We ran r2SCAN on Zr2AgC (R-3m) and found that its volume is 17.4 Å³/atom.
When a configurationally random alloy of AgIn0.35Ga0.65Te2 (I-42d) is calculated with r2SCAN+rVV10, the mixing energy is 2.9 meV/atom, the interaction parameter is 0.051 eV per shared site, the density is 5.96 g/cm³ and the volume above Vegard's law is 0.0 %.
We ran r2SCAN on Pt3Co3V2 (Pmmm) and found that its log moment slope with log volume is 1.86 and its hydrostatic bulk modulus is 205 GPa.
We ran r2SCAN+rVV10 on Y4SnAsSe2 (P2/m) and found that its bulk modulus is 74 GPa.
When CoRbCs2H6 (Fm-3m) is calculated with r2SCAN, the energy above hull is 0.0 meV/atom, the cohesive energy is 2.36 eV/atom and the density is 4.10 g/cm³.
We ran r2SCAN+U on Na4NiP2O7F2 (Imma) and found that its energy above hull is 0.0 meV/atom and its density is 2.95 g/cm³.
When Mg3Ba (Fm-3m) is calculated with r2SCAN, the reflectance (450 nm) is 65 %, the reflectance (550 nm) is 61 %, the reflectance (633 nm) is 60 % and the reflectance (650 nm) is 59 %.
We ran r2SCAN+rVV10 on SnSr2GeSe5 (Cmc21) and found that its shear modulus is 20.4 GPa, its Young's modulus is 52.4 GPa, its Poisson ratio is 0.28, its density is 5.15 g/cm³, its hydrostatic bulk modulus is 38.5 GPa and its universal anisotropy index is 0.80.